Simulation summary

HSE03 gives FeSN (Pmn21) (remark: another spin order may be lower) a total spin moment per formula unit of 1.00 μB.

LDA predicts that the scandium iron chloride ScFeCl6 (R3) (remark: another spin order may be lower) has a total spin moment per formula unit of 5.00 μB.

PBE+D3 predicts that thortveitite-type Mn2P2O7 (remark: D3 may have made this false; in its own antiferromagnetic order) has a total spin moment per formula unit of 0.00 μB.

r²SCAN predicts that the gadolinium scandium oxide Gd4Sc2O9 (C2/m) has a total spin moment per formula unit of 0.00 μB.

vdW-DF-cx+SOC gives intermetallic CoNi2In3 (P-3m1) (remark: another spin order may be lower) a total spin moment per formula unit of 0.73 μB.

r²SCAN+rVV10 predicts that Cd2 Mg2 Se1 Te3 (C2) has a total spin moment per formula unit of 0.00 μB.

rMS-RPBEl predicts that the iron gallium oxide FeGaO4 (P21/c) (remark: not the ground state) has a total spin moment per formula unit of 3.0 μB.

r²SCAN+rVV10 predicts that wolframite-type MgWO4 (P2/c) has a total spin moment per formula unit of 0.00 μB.

PBE gives α-NaVO3 (C2/c) a total spin moment per formula unit of 0.00 μB.

BLYP gives intermetallic TaRhCoZn (F-43m) (remark: other calculations of this phase find no net moment) a total spin moment per formula unit of 0.69 μB.

r²SCAN gives intermetallic VMn3 (Immm) (remark: the magnetic order is undecided) a total spin moment per formula unit of 0.00 μB.

r²SCAN+rVV10 gives AgCu3Al4Se8 (P1) a total spin moment per formula unit of 0.00 μB.

r²SCAN predicts that Ti2ZrMoSe8 (C2/m) (remark: another spin order may be lower) has a total spin moment per formula unit of 2.13 μB.

PBEsol gives intermetallic Fe4MnGa5 (P4/mmm) (remark: another spin order may be lower) a total spin moment per formula unit of 4.56 μB.

r²SCAN predicts that intermetallic GdY2Ni9 (R-3m) has a total spin moment per formula unit of 5.25 μB.

r²SCAN predicts that intermetallic Hf6IrGa2 (I4/mcm) has a total spin moment per formula unit of 0.00 μB.